Simulation summary

With r²SCAN, we obtain for YVB4 (No. 191) an yttrium 4d density of states at the Fermi energy per eV per yttrium atom of 0.24, a vanadium 3d density of states at the Fermi energy per eV per vanadium atom of 0.71 and a boron 2p density of states at the Fermi energy per eV per boron atom of 0.071. Calculations on BaCaZrSnO6 (F-43m) with r²SCAN yield a shortest Sn–O distance of 2.04 Å, a shortest Zr–O distance of 2.07 Å, a shortest Ba–O distance of 2.91 Å and a shortest Ca–O distance of 2.91 Å. Calculations on the (101) surface of Zn4P2S (P42/nmc) with r²SCAN+rVV10 yield a surface energy γ of 0.79 J/m^2. Calculations on Mg3Ni2Zn (Fd-3m) with r²SCAN yield a spectral reflectance R(λ) at 450 nm of 60 %, a spectral reflectance R(λ) at 550 nm of 63 %, a spectral reflectance R(λ) at 633 nm of 68 % and a spectral reflectance R(λ) at 650 nm of 69 %. Calculations on a cubic SrTiO3(100)/orthorhombic Rb2Se3(010) junction with r²SCAN+rVV10 with HSE06 band edges yield an E_v(SrTiO3) - E_v(Rb2Se3) of -1.77 eV and an E_c(SrTiO3) - E_c(Rb2Se3) of 0.0230 eV. Calculations on LaIr4Sn3Sb9 (No. 146) with r²SCAN+rVV10 yield a mean atomic volume of 23.9 Å³/atom. With HSE06, we obtain for F_S in Y3CuGeS7 (No. 173) (site 6c at 0.1 0.26 0.55) a (−1/+1) CTL above the VBM of 2.26 eV and a (−1/+1) CTL below the CBM of 0.60 eV. With r²SCAN, we obtain for 193Ir Mössbauer spectroscopy of Ta4WIr5 (No. 123) an average isomer shift relative to Ir metal of 0.87 mm/s. With r²SCAN+D3(BJ), we obtain for C2H6Se6 (P21/c) (at 2 GPa) a maximum first-shell C–neighbour separation r_max of 1.442 Å and a dilatation ΔV/V of -14.28 %. Calculations on InSi6 (P-3m1) with r²SCAN yield a mean atomic volume of 20.5 Å³/atom. Calculations on holes in LiC5H3O2N4·2H2O (P1) with r²SCAN + spin-orbit coupling (remark: The holes are so heavy that they may hop rather than move in bands, which the calculation assumes) yield a Seebeck coefficient at 900 K and a carrier concentration of 1e+18 cm⁻³ of 790 μV K⁻¹, a Seebeck coefficient at 900 K and a carrier concentration of 1e+19 cm⁻³ of 591 μV K⁻¹, a Seebeck coefficient at 900 K and a carrier concentration of 1e+20 cm⁻³ of 392 μV K⁻¹ and a Seebeck coefficient at 900 K and a carrier concentration of 1e+21 cm⁻³ of 188 μV K⁻¹. Calculations on MgZrAu2Ga2 (No. 187) with r²SCAN yield a Ga 4p orbital occupancy per atom of 2.7 and a centre of gravity of the occupied Ga 4p states with respect to the Fermi energy of -3.23 eV.